Computed values

Formula & Symmetry & System & Method & Interaction parameter [eV per shared site] & Density [g/cm³] & Volume above Vegard's law [%] \\
\hline
Gd$_{0.625}$Y$_{0.375}$NbO$_4$ & C2/c & random solid solution & r²SCAN & 0.017 & 6.36 & 0.0 \\